First-principles data

Task: estimate the DFT (r2SCAN) result for CdHg2ZnS4 [P3m1] (remark: doubtful).
Answer: lattice thermal conductivity along the c axis at 300 K 0.653 W/(m K)